First-principles data

| formula | symmetry | theory | remark | result |
|---|---|---|---|---|
| PbGe3 | I-42d | DFT-LDA | - | unit cell volume 404.3 Å³; number of atoms in the cell 16; volume per atom 25.27 Å³ |
| La2Co3Ru | C2/m | DFT (r2SCAN) | - | unit cell volume 211.7 Å³; number of formula units Z 2 |
| tetragonal K2 Li1 Na12 | No. 136 | DFT (r2SCAN) | - | unit-cell volume (30 atoms) 1229 Å³ |
| orthorhombic Cd1 Cu1 Ga1 S3 | No. 20 | DFT (r2SCAN) | - | cell volume V 496.1 Å³; number of atoms in the cell 24 |
| rhombohedral F3 K3 O3 W1 | No. 146 | DFT (r2SCAN) | - | unit cell volume (hexagonal axes, Z = 3) 512.7 Å³ |
| In2ZnN | Cmcm | DFT (r2SCAN) | - | unit cell volume (Z = 4) 270.6 Å³ |
| hexagonal In1 Sc2 | No. 194 | DFT (PBE) | - | unit-cell volume (6 atoms) 139.6 Å³ |
| elpasolite Cs2KInF6 | Fm-3m | hybrid DFT (HSE06) | - | conventional cell volume (40 atoms) 817.2 Å³ |
| monoclinic La17Cu6CmO36 | No. 12 | r²SCAN+U | - | volume of the unit cell (120 atoms) 1777 Å³ |
| cubic Au1 F6 Ga1 Rb2 | No. 225 | PET-MAD-S 1.6 (machine-learned potential) | - | unit cell volume 660.5 Å³; number of atoms in the cell 40 |
| cubic Hg1 Ni1 | No. 221 | rev-vdW-DF2 | - | unit cell volume 30.68 Å³; number of atoms in the cell 2 |
| orthorhombic Ge1 O2 | No. 62 | MACE-MPA-0+D3(BJ) (machine-learned potential) | - | cell volume V 149.1 Å³; number of atoms in the cell 12 |
| trigonal Br2 Mn1 | No. 164 | r²SCAN0 | - | cell volume 85.32 Å³; number of atoms in the cell 3 |
| triclinic Al3 Ga1 O4 | No. 1 | vdW-DF2 | - | cell volume 125.8 Å³; number of atoms in the cell 8 |
| orthorhombic C1 Cl1 F3 | No. 36 | r²SCAN+D3(BJ) | doubtful: two programs disagree under rVV10 | unit cell volume 320.1 Å³; number of formula units Z 4; volume per atom 16.01 Å³ |
| Ga2SbAs | I-42d | DFT-LDA | - | cell volume (16 atoms) 397.9 Å³ |
| tetragonal Fe1 Ge1 Mg1 | No. 129 | DFT (r2SCAN) | - | unit cell volume 96.12 Å³; number of formula units Z 2; volume per atom 16.02 Å³ |
| hexagonal Fe1 Hf5 Sn3 | No. 193 | DFT (r2SCAN) | - | unit cell volume (18 atoms) 367.9 Å³; volume per atom 20.44 Å³ |
| tetragonal Al7 Li1 | No. 123 | DFT (PBEsol) | - | cell volume V 129.9 Å³; number of formula units Z 1 |
| orthorhombic Cu1 Mn1 O4 P1 | No. 63 | r²SCAN+U | - | cell volume V (28 atoms) 303.2 Å³; volume per atom 10.83 Å³ |
| cubic Ba1 O6 Sr1 W1 Zn1 | No. 216 | DFT (r2SCAN) | - | unit cell volume 519.6 Å³; number of formula units Z 4 |
| rhombohedral Ge4 Ni2 Ru1 | No. 166 | DFT-LDA | - | unit-cell volume (hexagonal axes) 305.6 Å³; number of atoms in the cell 21 |
| monoclinic Ni1 Pd2 Pt1 Si4 | No. 6 | DFT (PBEsol) | - | volume of the unit cell (8 atoms) 111.9 Å³ |
| orthorhombic Al1 B4 Ta1 | No. 71 | DFT (r2SCAN) | - | cell volume V 106.4 Å³; number of formula units Z 2; volume per atom 8.870 Å³ |